Calculated properties

We ran PBEsol+U on GaVO4 [P2/c] and found that its electron effective mass is 1.64 m_e.